| formula | space group | system | theory | remark | result | experiment |
|---|---|---|---|---|---|---|
| ordered In0.5Al0.5Sb | P-4m2, no. 115 | - | derived from G₀W₀@HSE06 | - | widening of HSE06's gap by G0W0 0.22 eV | - |
| sodium aluminum phosphide NaAlP | C2/m, no. 12 | - | r2SCAN | - | nearest neighbours (Al–P) 2.42 Å; nearest neighbours (Na–P) 2.89 Å | - |
| Ca6InSi2 | Immm | - | r2SCAN | - | mean Bader charge (Ca) 1.24 e; mean Bader charge (In) -2.52 e; mean Bader charge (Si) -2.15 e | - |
| strontium silver indium germanide Sr2Ag3InGe4 | P-4m2, no. 115 | - | r2SCAN | - | volume 22.4 Å³ per atom | - |
| Y4GeO8 | Pnma, no. 62 | O monovacancy (VO), Wyckoff 4c, x = 0.12, y = 0.25, z = 0.78, in the chemical potential limit that most favors the defect | r2SCAN with HSE06 band edges | further charges may be stable | formation energy with Fermi level in mid gap 1.75 eV | - |
| TiAu2 intermetallic | I4/mmm, no. 139 | W incorporated on the Ti sublattice (WTi), sublattice concentration 1/9 | PBEsol+DMFT | - | largest lasting moment of a d shell in the paramagnet 0.510 μB; largest instantaneous moment of a d shell 1.702 μB | - |
| La4Ti26N39 | P1 | - | r2SCAN | - | shear modulus 81 GPa; Young's modulus 207 GPa | - |
| titanium gallium nitride Ti6Ga2N | I4/mmm, no. 139 | - | r2SCAN | - | electrons per atom (filled shells, N 2p) 4.2; band centre from the Fermi level (filled shells, N 2p) -5.29 eV | - |
| K2TiOS2 | C2/c, no. 15 | - | r2SCAN | - | hole mass (at 9° from c) 0.37 m_e; hole mass (at 9° from the normal to the bc plane) 1.9 m_e; hole mass (along b) 7.7 m_e | - |
| Sr4SCl6 | P42/nmc, no. 137 | - | r2SCAN+rVV10 | - | nearest neighbours (Sr–S) 2.84 Å; nearest neighbours (Sr–Cl) 2.91 Å | - |
| Cu2PdF6 | C2/c | - | r2SCAN | has imaginary modes; without LO-TO splitting | top optical phonon 550 cm⁻¹ | - |
| cobalt palladium arsenide CoPdAs | F-43m, no. 216 | - | r2SCAN | - | volume 14.8 Å³ per atom | - |
| rhombohedral AlF3 (10-14) on a tetragonal CuGaTe2 (110) substrate | - | - | r2SCAN+rVV10 | - | work of separation 0.44 J/m²; shortest distance across 2.07 Å; interface dipole 1.89 eV | - |
| Sr3LaMn2W2O12 | P21 | - | r2SCAN+U | - | calculated band gap 0.66 eV | - |
| Zn2Sn2AsP3 | C2, no. 5 | electrons as charge carriers | HSE06 + SOC | - | highest power factor over relaxation time (300 K) 15 ×10¹⁰ W/(m K² s); highest power factor over relaxation time (600 K) 56 ×10¹⁰ W/(m K² s); highest power factor over relaxation time (900 K) 100 ×10¹⁰ W/(m K² s) | - |
| Ni8Ge2Sb | C2/m, no. 12 | - | r2SCAN | - | reflectance (450 nm) 45 %; reflectance (550 nm) 52 %; reflectance (633 nm) 55 %; reflectance (650 nm) 56 % | - |
| CdAl4Sb4S | R3m, no. 160 | - | PBEsol | - | volume 28.4 Å³ per atom | - |
| ordered In0.5Al0.5N | Pmc21, no. 26 | N interstitial (N_i) | r2SCAN with HSE06 band edges | further charges may be stable | transition level below conduction band (+2/+1) 1.99 eV; transition level above valence band (+1/0) 1.84 eV; transition level below conduction band (+1/0) 0.67 eV; transition level above valence band (0/-1) 2.39 eV; transition level below conduction band (0/-1) 0.12 eV | - |
| rubidium gold chloride Rb2AuCl | Cmcm, no. 63 | - | r2SCAN+rVV10 shifted to the HSE06 gap | - | calculated onset above band gap 0.98 eV; direct absorption at 589 nm 11 per μm; efficiency of an ideal solar cell 0.5 μm thick by direct absorption 8.7 % | - |
| strontium silver copper oxide Sr2AgCuO4 | P4/mmm, no. 123 | - | r2SCAN + SOC | The undoped crystal's own electrons and holes change the coefficient by 10 μV/K or more up to 10²¹ per cm³ at 300 K, up to 10²¹ at 600 K and up to 10²¹ at 900 K, and the second set's often at heavier doping and lower temperature too. Those values hang on the overlap, and on giving electrons and holes the same relaxation time. r2SCAN can close a real gap. HSE06 gives these bands no gap | undoped conductivity over relaxation time (300 K) 200 ×10¹⁸ per Ω m s; undoped conductivity over relaxation time (600 K) 200 ×10¹⁸ per Ω m s; undoped conductivity over relaxation time (900 K) 200 ×10¹⁸ per Ω m s | - |
| Ca4SbS2 | Cmcm, no. 63 | - | r2SCAN+rVV10 | - | electrons per atom (filled shells, Sb 5s) 1.8; band centre from the valence band top (filled shells, Sb 5s) -8.91 eV; electrons per atom (filled shells, Sb 5p) 5.0; band centre from the valence band top (filled shells, Sb 5p) -2.00 eV; electrons per atom (filled shells, S 3p) 5.4; band centre from the valence band top (filled shells, S 3p) -4.11 eV | - |
| tetragonal AlIn$_{2}$As$_{3}$ | I-4m2, No. 119 | substitutional erbium on the indium site, under the most favorable growth conditions for the defect | r2SCAN+rVV10 with HSE06 band edges | - | formation energy with Fermi level in mid gap 1.76 eV | - |
| Ca2CuAu intermetallic | Amm2, no. 38 | - | r2SCAN | - | interband ε2 (3 eV) 5.3; interband ε2 (5 eV) 3.4 | - |
| silver phosphide AgP2 | P21/c, no. 14 | - | r2SCAN | - | gap slope with pressure -11.1 meV/GPa; calculated gap slope with log volume 0.79 eV; calculated least direct gap slope with log volume 0.35 eV; hydrostatic bulk modulus 71.4 GPa | - |
| SrMnAl4 intermetallic | Pmma, no. 51 | - | r2SCAN | metallic, and in good metals electrons carry most of the heat | bulk over shear modulus 1.26; longitudinal sound speed 5.65 km/s; transverse sound speed 3.50 km/s; mean sound speed 3.86 km/s; Debye temperature 425 K; minimum lattice thermal conductivity 0.96 W/(m K) | - |
| Ga3AsSe3 | Cm, no. 8 | electrons as charge carriers | HSE06 + SOC | - | highest power factor over relaxation time (300 K) 6.2 ×10¹⁰ W/(m K² s); highest power factor over relaxation time (600 K) 22 ×10¹⁰ W/(m K² s); highest power factor over relaxation time (900 K) 44 ×10¹⁰ W/(m K² s) | - |
| vanadium tungsten boride VWB2 | Amm2, no. 38 | - | r2SCAN | - | plasma frequency 5.72 eV; rms Fermi velocity 5.32 ×10⁵ m/s; resistivity times mean free path 8.67 ×10⁻¹⁶ Ω m²; lowest plasma frequency 4.93 eV; highest plasma frequency 6.20 eV; resistivity times mean free path along best axis 7.48 ×10⁻¹⁶ Ω m² | - |
| fluorite CdF2 | Fm-3m | - | PET-OMat (a learned potential that was trained on PBE), at its own relaxed structure and not DFT's | - | energy of formation -2.18 eV per atom | formation enthalpy -700.4 kJ/mol (298 K, fluorine bomb calorimetry) |
| cubic ScPt3 (100) contact to orthorhombic RuSb2 (010), fit 2 | - | - | r2SCAN+rVV10 with HSE06 band edges | this method failed a lab check: a barrier's change between two metals on one substrate | electron barrier -0.0835 eV; hole barrier 0.605 eV | - |
| Ba2SrSeO6 | Fm-3m | - | r2SCAN | - | rms displacement along one axis at 298 K (Ba) 0.087 Å; rms displacement along one axis at 298 K (Sr) 0.067 Å; rms displacement along one axis at 298 K (Se) 0.057 Å; rms displacement along one axis at 298 K (O) 0.102 Å | - |
| barium calcium tungsten nitride Ba2CaWN4 | Pbca, no. 61 | - | r2SCAN | - | mean Bader charge (Ba) 1.43 e; mean Bader charge (Ca) 1.50 e; mean Bader charge (W) 2.26 e; mean Bader charge (N) -1.65 e | - |
| strontium tungsten nitride Sr3WN3 | P63/m, no. 176 | - | r2SCAN | - | mean Bader charge (Sr) 1.39 e; mean Bader charge (W) 1.27 e; mean Bader charge (N) -1.71 e | - |